DFT results

BaCa2PSb (space group P4mm); PET-OMAD-S+D3(BJ) (machine-learned potential); unit-cell volume 176.3 Å³; number of atoms in the cell 5
TiRu5Si4 (space group P4/mmm); MACE-MPA-0 (machine-learned potential); unit-cell volume 129.1 Å³; number of formula units Z 1; volume per atom 12.91 Å³